First-principles data

HSE03 predicts that tetragonal Ru4FeGa5 intermetallic in P4/mmm, no. 123 has a magnetic moment of 0.3 Bohr magnetons per atom.

r2SCAN meta-GGA predicts that tetragonal bismuth gallium ruthenium oxide BiGaRuO6 in P42nm, no. 102 has a magnetic moment of 0.0 Bohr magnetons per atom.